[r2SCAN+rVV10] NpOCl4 (space group #87): one-dimensional rms displacement of Np atoms at 0 K = 0.033 Å, one-dimensional rms displacement of O atoms at 0 K = 0.070 Å, one-dimensional rms displacement of Cl atoms at 0 K = 0.068 Å
[DFT-r2SCAN] CaMg2Cu2Si2 (space group #166): bare plasma frequency ωpl = 4.02 eV, vF,rms = 7.27 ×10⁵ m/s, figure of merit ρ0λ = 22.5 ×10⁻¹⁶ Ω m², lowest Drude plasma frequency = 3.09 eV, largest intraband plasma frequency = 4.41 eV, product of resistivity and electron mean free path along the most favourable axis = 19.2 ×10⁻¹⁶ Ω m²
[DFT-HSE06] Tl5CrSe4 (space group C2/m): computed minimum direct energy gap = 0.79 eV
[DFT-HSE06] CaSn3Te4 (space group #217): computed energy band gap = 1.1 eV